CoSnF6 in R-3, no. 148
functional: r2SCAN+U
E_above_hull: 0.0 meV per atom
calculated density: 4.51 g/cc
ΔEf with SOC: -2.605 eV/atom